Computed values

formula & space group & case & functional & frequency below which heat is carried (50%) [cm-1] & frequency below which heat is carried (90%) [cm-1] \\
\hline
Ag$_2$GaAlO$_4$ & P$\bar{3}$m1 & temp. 300 K & DFT (r2SCAN) & 107 & 301 \\
matlockite-type BaClF & P4/nmm & at 300 K & DFT (r2SCAN) & 53 & 132 \\